{"formula": "GdLuO4Rb2", "sg": "P2/m, monoclinic", "xc": "r2SCAN+U, at the ground state's structure", "predicted Ce³⁺ 5d level position below the host CBM [eV]": 0.04}
{"formula": "Cu3Ni3Sn2", "sg": "Fmmm, orthorhombic", "case": "biaxially strained by +3% in the (100) plane", "xc": "PET-OMat-S (machine-learned potential)", "lowest zone-center optical phonon frequency (negative if imaginary) [cm^-1]": 22.05}